Computed values

orthorhombic SrSn4 [Cmcm, #63] by DFT-r2SCAN => interband ε2 (0.5 eV) 138, interband ε2 (0.75 eV) 79, interband ε2 (1 eV) 54, interband ε2 (1.25 eV) 41, interband ε2 (1.5 eV) 31, interband ε2 (2 eV) 19
LaCu2Sn2 [I4/mmm] by DFT-r2SCAN => interband ε2 (3 eV) 14, interband ε2 (5 eV) 9.3
orthorhombic Bi2HgNpO8 [Cmmm, #65] by DFT-r2SCAN => interband ε2 (0.5 eV) 2.6, interband ε2 (0.75 eV) 3.8, interband ε2 (1 eV) 3.3, interband ε2 (1.25 eV) 4.9, interband ε2 (1.5 eV) 5.5, interband ε2 (2 eV) 1.6
hexagonal La2RuAl [P63cm, #185] by DFT-r2SCAN => interband ε2 (0.5 eV) 55, interband ε2 (0.75 eV) 47, interband ε2 (1 eV) 34, interband ε2 (1.25 eV) 26, interband ε2 (1.5 eV) 23, interband ε2 (2 eV) 22
Ca4Zn3Ge [R-3m] by DFT-r2SCAN => interband ε2 (3 eV) 7.3, interband ε2 (5 eV) 3.6
ThSi2-type barium digermanide by DFT-r2SCAN => interband ε2 (0.5 eV) 34, interband ε2 (0.75 eV) 28, interband ε2 (1 eV) 31, interband ε2 (1.25 eV) 24, interband ε2 (1.5 eV) 21, interband ε2 (2 eV) 9.2
hexagonal Al (aluminum) [P-62m, #189] by DFT-r2SCAN => interband ε2 (0.5 eV) 323, interband ε2 (0.75 eV) 164, interband ε2 (1 eV) 99, interband ε2 (1.25 eV) 53, interband ε2 (1.5 eV) 32, interband ε2 (2 eV) 15
rhombohedral Sc4MgPdCu2 [R-3m, #166] by DFT-r2SCAN => interband ε2 (0.5 eV) 76, interband ε2 (0.75 eV) 44, interband ε2 (1 eV) 22, interband ε2 (1.25 eV) 15, interband ε2 (1.5 eV) 12, interband ε2 (2 eV) 11
tetragonal BaLaZn2 [P4/mmm, #123] by DFT-r2SCAN => interband ε2 (0.5 eV) 44, interband ε2 (0.75 eV) 38, interband ε2 (1 eV) 27, interband ε2 (1.25 eV) 20, interband ε2 (1.5 eV) 19, interband ε2 (2 eV) 18
hexagonal Ba2ZnGe3 [P63/mmc, #194] by DFT-r2SCAN => interband ε2 (3 eV) 17, interband ε2 (5 eV) 6.5
monoclinic Ba6Se3SCl2 [C2/m, #12] by r2SCAN+rVV10 => interband ε2 (0.5 eV) 0.74, interband ε2 (0.75 eV) 0.34, interband ε2 (1 eV) 0.24, interband ε2 (1.25 eV) 0.16, interband ε2 (1.5 eV) 0.12, interband ε2 (2 eV) 0.12
tetragonal CrHfN [P4/nmm, #129] by DFT-r2SCAN => interband ε2 (0.5 eV) 35, interband ε2 (0.75 eV) 23, interband ε2 (1 eV) 25, interband ε2 (1.25 eV) 23, interband ε2 (1.5 eV) 15, interband ε2 (2 eV) 18
monoclinic Nb10C7 [C2/m, #12] by DFT-r2SCAN => interband ε2 (0.5 eV) 87, interband ε2 (0.75 eV) 55, interband ε2 (1 eV) 41, interband ε2 (1.25 eV) 34, interband ε2 (1.5 eV) 29, interband ε2 (2 eV) 22
tetragonal ErNiBC [P4/nmm, #129] by DFT-r2SCAN => interband ε2 (3 eV) 10, interband ε2 (5 eV) 4.9
hexagonal Ca2Cu3Al [P63/mmc, #194] by DFT-r2SCAN => interband ε2 (3 eV) 6.5, interband ε2 (5 eV) 4.5
monoclinic Sc2ZrAg6 [C2/m, #12] by DFT-r2SCAN => interband ε2 (0.5 eV) 76, interband ε2 (0.75 eV) 39, interband ε2 (1 eV) 26, interband ε2 (1.25 eV) 25, interband ε2 (1.5 eV) 22, interband ε2 (2 eV) 15
hexagonal Sc3AlO [P63/mmc, #194] by DFT-r2SCAN => interband ε2 (3 eV) 11, interband ε2 (5 eV) 6.5
orthorhombic ScCu5Ga7 [Imm2, #44] by DFT-r2SCAN => interband ε2 (3 eV) 18, interband ε2 (5 eV) 7.2
monoclinic Hf6C5O [C2/m, #12] by DFT-r2SCAN => interband ε2 (0.5 eV) 22, interband ε2 (0.75 eV) 12, interband ε2 (1 eV) 6.4, interband ε2 (1.25 eV) 4.4, interband ε2 (1.5 eV) 5.7, interband ε2 (2 eV) 6.3
hexagonal Y2NiSi3 [P6/mmm, #191] by DFT-r2SCAN => interband ε2 (0.5 eV) 28, interband ε2 (0.75 eV) 18, interband ε2 (1 eV) 13, interband ε2 (1.25 eV) 14, interband ε2 (1.5 eV) 18, interband ε2 (2 eV) 18
Ba2ZnBi3 [Pmm2] by r2SCAN+rVV10 => interband ε2 (0.5 eV) 8.8, interband ε2 (0.75 eV) 12, interband ε2 (1 eV) 18, interband ε2 (1.25 eV) 16, interband ε2 (1.5 eV) 19, interband ε2 (2 eV) 14
monoclinic CaAg2Sn2 [C2/m, #12] by DFT-r2SCAN => interband ε2 (0.5 eV) 26, interband ε2 (0.75 eV) 22, interband ε2 (1 eV) 19, interband ε2 (1.25 eV) 11, interband ε2 (1.5 eV) 10, interband ε2 (2 eV) 12
tetragonal SrPt2Ge2 [I4/mmm, #139] by DFT-r2SCAN => interband ε2 (0.5 eV) 59, interband ε2 (0.75 eV) 37, interband ε2 (1 eV) 25, interband ε2 (1.25 eV) 23, interband ε2 (1.5 eV) 19, interband ε2 (2 eV) 8.7
YScAs2 [P4/mmm] by DFT-r2SCAN => interband ε2 (0.5 eV) 2.1, interband ε2 (0.75 eV) 0.52, interband ε2 (1 eV) 4.6, interband ε2 (1.25 eV) 15, interband ε2 (1.5 eV) 15, interband ε2 (2 eV) 13